We ran DFT-r2SCAN on WC-type VN (P-6m2) and found that its resistivity at 300 K (a) is 19 μΩ cm and its resistivity at 300 K (c) is 21 μΩ cm. When VN (NaCl type, Fm-3m) is measured, the resistivity is 85.9 μΩ cm (298 K). When VN (fcc, Fm-3m) is measured, the resistivity is 85 μΩ cm.
We ran DFT-r2SCAN on CrB-type yttrium monosilicide and found that its resistivity at 300 K (a) is 72 μΩ cm, its resistivity at 300 K (b) is 38 μΩ cm and its resistivity at 300 K (c) is 12 μΩ cm. In experiments on it, the resistivity is 51 μΩ cm (293 K).
We ran DFT-r2SCAN on Ag2BaGe2 (I4/mmm, tetragonal) and found that its resistivity at 300 K (a) is 22 μΩ cm and its resistivity at 300 K (c) is 12 μΩ cm.
We ran PBEsol with spin–orbit coupling on SnTi3C2 MAX phase (P6_3/mmc, hexagonal) and found that its resistivity at 300 K (a) is 13 μΩ cm and its resistivity at 300 K (c) is 20 μΩ cm.
When IrCo5 (Amm2, orthorhombic) is calculated with DFT-PBEsol, the resistivity at 300 K (a) is 21 μΩ cm, the resistivity at 300 K (b) is 16 μΩ cm and the resistivity at 300 K (c) is 20 μΩ cm.